Calculated properties

BeCN₂ (P1, #1) | r2SCAN+rVV10 | net spin moment 0.0 Bohr magnetons per atom